Simulation summary

Compound, Space group, Case, Functional, Result
trigonal Ba2NiPtO6, P-3m1, n-type conduction, HSE06 + spin-orbit coupling, Seebeck coefficient at 900 K (doping 1e+18 per cm³) -788 μV/K; Seebeck coefficient at 900 K (doping 1e+19 per cm³) -589 μV/K; Seebeck coefficient at 900 K (doping 1e+20 per cm³) -391 μV/K; Seebeck coefficient at 900 K (doping 1e+21 per cm³) -196 μV/K
monoclinic calcium aluminum pentahydride (CaAlH5), P2_1/c, n-type conduction, HSE06 + spin-orbit coupling, Seebeck coefficient at 900 K (doping 1e+18 per cm³) -598 μV/K; Seebeck coefficient at 900 K (doping 1e+19 per cm³) -400 μV/K; Seebeck coefficient at 900 K (doping 1e+20 per cm³) -208 μV/K
Cd4SiS6, Cc, electrons, HSE06 + spin-orbit coupling, Seebeck coefficient at 900 K (doping 1e+18 per cm³) -449 μV/K; Seebeck coefficient at 900 K (doping 1e+19 per cm³) -256 μV/K; Seebeck coefficient at 900 K (doping 1e+20 per cm³) -100 μV/K
monoclinic thallous carbonate (Tl2CO3), C2/m, hole-type charge carriers, HSE06 + spin-orbit coupling, Seebeck coefficient at 900 K (doping 1e+18 per cm³) 772 μV/K; Seebeck coefficient at 900 K (doping 1e+19 per cm³) 574 μV/K; Seebeck coefficient at 900 K (doping 1e+20 per cm³) 377 μV/K; Seebeck coefficient at 900 K (doping 1e+21 per cm³) 186 μV/K
orthorhombic BaLaAgTe2S, Cmcm, n-type conduction, HSE06 + spin-orbit coupling, Seebeck coefficient at 900 K (doping 1e+18 per cm³) -560 μV/K; Seebeck coefficient at 900 K (doping 1e+19 per cm³) -363 μV/K; Seebeck coefficient at 900 K (doping 1e+20 per cm³) -180 μV/K
rhombohedral ScGaO3, R-3, hole-type charge carriers, HSE06 + spin-orbit coupling, Seebeck coefficient at 900 K (doping 1e+18 per cm³) 890 μV/K; Seebeck coefficient at 900 K (doping 1e+19 per cm³) 692 μV/K; Seebeck coefficient at 900 K (doping 1e+20 per cm³) 494 μV/K; Seebeck coefficient at 900 K (doping 1e+21 per cm³) 296 μV/K
monoclinic strontium peroxide (SrO2), C2/c, n-type conduction, HSE06 + spin-orbit coupling, Seebeck coefficient at 900 K (doping 1e+18 per cm³) -708 μV/K; Seebeck coefficient at 900 K (doping 1e+19 per cm³) -510 μV/K; Seebeck coefficient at 900 K (doping 1e+20 per cm³) -314 μV/K; Seebeck coefficient at 900 K (doping 1e+21 per cm³) -135 μV/K
Pb3SnTe4, Pm-3m, electrons, HSE06 + spin-orbit coupling, Seebeck coefficient at 900 K (doping 1e+18 per cm³) -42 μV/K; Seebeck coefficient at 900 K (doping 1e+19 per cm³) -72 μV/K; Seebeck coefficient at 900 K (doping 1e+20 per cm³) -123 μV/K